Computed values

formula & space group & theory & remark & result \\
\hline
CrTi$_{6}$C$_{4}$Al & No. 187 & GGA-PBEsol & another spin order may be lower & total spin moment 2.17 μB/formula unit \\
Cs$_{2}$HgSn & No. 189 & r²SCAN+rVV10 & - & net magnetic moment 0.00 μB/formula unit \\
1T-CrTe2 & P-3m1 & DFT-LDA & - & magnetic moment 2.43 μB/formula unit \\
K$_{3}$MnF$_{6}$ & No. 14 & r²SCAN+U & - & total magnetic moment per formula unit 4.0 μB \\